formula, space group, case, theory, work function [eV]
Hf₂ZrAl (101), P4/mmm, "HfZr-terminated, with HfAl beneath", r²SCAN, 3.40